Computed values

[r²SCAN] MnCu₅ intermetallic (#38) (remark: not the ground state): conventional cell volume = 144.8 Å³, number of atoms in the cell = 12, volume per atom = 12.06 Å³
[GGA-PBE] tantalum nitride Ta₄N (#221): conventional cell volume (5 atoms) = 79.23 Å³
[PET-OMat-S (machine-learned potential)] Fe3CoB4 (Pm): conventional cell volume (Z = 1) = 63.27 Å³
[r²SCAN] titanium arsenide Ti₂As (#139): conventional cell volume = 191.3 Å³, number of formula units Z = 4, volume per atom = 15.94 Å³
[r2SCAN+rVV10] Cs₂Li₂HfPo₄ (#21): conventional cell volume (18 atoms) = 705.1 Å³
[r2SCAN+D3(BJ)] In₃PAs₂ (#119): conventional cell volume (12 atoms) = 324.5 Å³
[optPBE-vdW] ordered IrI₂.₅Br₀.₅ (#8): conventional cell volume (16 atoms) = 539.2 Å³
[r²SCAN] GeV₄Se₄S₄ (#216): conventional cell volume (52 atoms) = 1015 Å³, volume per atom = 19.52 Å³
[LDA] thallium niobium oxide Tl₃NbO₄ (#121): conventional cell volume = 340.6 Å³, number of atoms in the cell = 16
[r²SCAN] tantalum zinc carbide Ta₃Zn₃C (#227): conventional cell volume (Z = 16) = 1586 Å³
[r2SCAN+rVV10] beta-Ti₃Au (#223): conventional cell volume = 130.4 Å³, number of atoms in the cell = 8
[PBE+D3(BJ)] Zr₂S₃Se (#8): conventional cell volume = 266.4 Å³, number of formula units Z = 2
[PBE0] Rb₂PoF₆ (#87): conventional cell volume = 509.2 Å³, number of formula units Z = 2, volume per atom = 28.29 Å³
[r2SCAN+rVV10] calcium scandium telluride CaSc₂Te₄ (#10): conventional cell volume (Z = 1) = 218.0 Å³
[r2SCAN-L] TiNb2RuN4 (P-3m1): conventional cell volume (8 atoms) = 83.48 Å³, volume per atom = 10.44 Å³
[GGA-PBEsol] cubic SrF₂ (#225): conventional cell volume (12 atoms) = 190.9 Å³